Simulation summary

At the HSE06 level, B on Ga's site next to N on As's site in zinc-blende GaAs (F-43m) shows a pairing energy for B_Ga× + N_As× ⇌ (B_Ga-N_As)× (isolated defects minus complex) of -0.63 eV.
At the r2SCAN level, lithium in an interstitial position complexed with a substitutional barium impurity at the hafnium site in monoclinic hafnium oxide (P2₁/c) (remark: the host may rearrange around Ba_Hf–Li_i(+1)) shows a trap level E_t − E_v (+1/-1) of 0.62 eV.
According to r2SCAN, Sc₂RbCl₇ (Cmmm) has a lowest zone-centre optic mode frequency (negative when imaginary) of 44.34 1/cm, an ε_∞ (isotropic average) of 3.450 and a zero-frequency electronic refractive index (directional average) of 1.857.
At the r2SCAN level, AgPd₆Ba₂Si (C2/m) shows a C44 of 30.1 GPa, a C55 of 27.3 GPa, a C66 of 29.9 GPa, a C15 of -3.7 GPa, a C25 of -16.2 GPa and a C35 of -8.5 GPa.
According to r2SCAN shifted to the HSE06 gap, clinopyroxene CaZnGe2O6 (C2/c) has a threshold energy for direct absorption of 1 per micrometer of 5.02 eV, a calculated offset of the absorption onset above the band gap of 0.51 eV, a threshold energy for direct absorption of 10 per micrometer of 5.86 eV, an absorption coefficient at 589 nm from direct transitions of 0.00 per μm and a theoretical maximum power conversion efficiency of a 0.5 μm thick solar cell from direct absorption of 0.0 %.
According to r2SCAN+rVV10, BiSnAu₂Ba (P2₁/m) has a main component V_zz of the EFG tensor at Ba of 2.70 ×10²¹ V/m², an asymmetry parameter of the electric field gradient at Ba of 0.09, a modulus of the barium nuclear quadrupole coupling e²Qq/h of 15.4 MHz, a highest zero-field quadrupole resonance frequency of the Ba nuclei of 7.71 MHz and an asymmetry parameter of the electric field gradient at Sn of 0.98.
According to r2SCAN+U, AlFeCuO₄ (P4₁22) has a Cu RMS displacement per axis at 0 K of 0.047 Å, a Fe RMS displacement per axis at 0 K of 0.039 Å, an Al RMS displacement per axis at 0 K of 0.043 Å and an O RMS displacement per axis at 0 K of 0.051 Å.
At the r2SCAN level, NiScSi₃ (Cmmm) shows a C44 of 72.0 GPa, a C55 of 72.4 GPa and a C66 of 96.9 GPa.
According to r2SCAN+U, PbMn3(BO3)4 (R32) has a nearest-neighbour B–O distance of 1.36 Å, a nearest-neighbour Mn–O distance of 1.90 Å and a nearest-neighbour Pb–O distance of 2.49 Å.
At the HSE06 level, Sn₁₃O₂₄ (P4₂/m) shows a calculated smallest direct gap of 1.51 eV.
At the r2SCAN + spin-orbit coupling level, InP₃ (indium triphosphide) (R-3m) (remark: The undoped crystal's own electrons and holes change the coefficient by 10 μV/K or more up to 10²¹ per cm³ at 300 K, up to 10²¹ at 600 K and up to 10²¹ at 900 K, and the second set's often at heavier doping and lower temperature too. Those values hang on the overlap, and on giving electrons and holes the same relaxation time. r2SCAN can close a real gap. HSE06 gives these bands no gap) shows an equilibrium electron-hole pair density of the undoped crystal at 300 K of 3.8e+20 per cm³, an equilibrium electron-hole pair density of the undoped crystal at 600 K of 4.1e+20 per cm³ and an equilibrium electron-hole pair density of the undoped crystal at 900 K of 4.5e+20 per cm³.
According to r2SCAN, PtLaP (P6₃/mmc) has a Re ε_r at 633 nm wavelength of 5.3 and an imaginary part of the dielectric constant at a wavelength of 633 nm of 9.6.
At the r2SCAN+U+rVV10 level, PbFe2Cl6 (C2/c) shows an E above hull of 102 meV per atom, a calculated density of 3.73 g/cc and a ΔE_f with SOC of -1.137 eV atom⁻¹.
At the r2SCAN level, ScHfNi10 (Pmmm) shows a net spin magnetisation including spin-orbit coupling of 3.39 μB per formula unit.
At the r2SCAN+U level, Ti₂MgO₄ (P1) shows a m_h at 18° to [100] of 2.1 m₀ and an effective mass of holes at 18° to the ac-plane normal of 6.3 m₀.
According to r2SCAN, amorphous Al47La28Zr19Hf6 oxynitride with 39% N (remark: a learned potential made the glass) has a static dielectric constant of 18.792.
According to HSE06, Sc₃GeTe₂ (P-3m1) (using the Y₃GeTe₂ cell parameters) has a calculated band gap E_g of 0.00 eV.
According to r2SCAN + spin-orbit coupling, negative charge carriers (e⁻) in CuAu-ordered AlGaN₂ has a (PF/τ)_max (300 K) of 2.2 ×10¹⁰ W/(m K² s), a (PF/τ)_max (600 K) of 9.2 ×10¹⁰ W/(m K² s) and a (PF/τ)_max (900 K) of 21 ×10¹⁰ W/(m K² s).
At the HSE06 + spin-orbit coupling level, the CdₓMg₁₋ₓSe (x = 0.9375)–InAs heterointerface, (110) orientation, at the in-plane lattice constant of InAs shows an E_v(Cd₀.₉₃₇₅Mg₀.₀₆₂₅Se) - E_v(InAs) of -0.891 eV, a calculated band gap of Cd₀.₉₃₇₅Mg₀.₀₆₂₅Se of 1.501 eV and a calculated band gap of InAs of 0.300 eV.
According to r2SCAN+rVV10 with HSE06 band edges, tetragonal CdAs₂(100) deposited on cubic CaO(100) has an E_v(CdAs₂) - E_v(CaO) of 2.02 eV and an E_c(CdAs₂) - E_c(CaO) of -2.38 eV.
When LaAs2 (high-temperature LaAs2 type (above 750 C), C2/c) is measured, the density is 6.389 g/cm³ (B2/b setting, gamma = 135.16 deg, X-ray diffraction). According to r2SCAN, LaAs₂ (lanthanum diarsenide) (P2₁/c) has a calculated density of 6.28 g/cc, an energy above the lowest-energy combination of other phases of -12 meV per atom and an E_coh of 4.46 eV atom⁻¹.
According to r2SCAN, the interface between Ru and ZnS(001) has an interfacial energy of 1.91 J/m^2.
At the r2SCAN+U level, CrLiCs₂O₄ (Cc) shows a calculated smallest direct gap of 0.72 eV.
At the HSE06 level, Pd substituting for W in WRh3 (P63/mmc) (1 in 6) shows a N(E) within ~0.4 eV of E_F of 0.683 states/eV per atom.